DFT (r2SCAN) predicts that the scandium aluminum boride Sc$_{3}$AlB$_{8}$ (P6/mmm) has an enthalpy of formation of -0.7 eV per atom.
DFT (r2SCAN) predicts that the palladium copper arsenide Pd$_{3}$Cu$_{2}$As (Cmmm) has an enthalpy of formation of -0.2 eV per atom.